Simulation summary

According to DFT-r2SCAN, Y$_3$ONS$_2$ (C2/m, no. 12) has a unit cell volume of 543.5 Å³ and a number of atoms in the cell of 28.
According to DFT-HSE06, CsCuGeSe$_3$ (P4cc, no. 103) has a volume of the conventional unit cell of 1581 Å³, a number of formula units Z of 8 and a volume per atom of 32.94 Å³.